Simulation summary

antiperovskite AlY3C; r²SCAN+D3(BJ)-ATM; volume 23.1 A^3/atom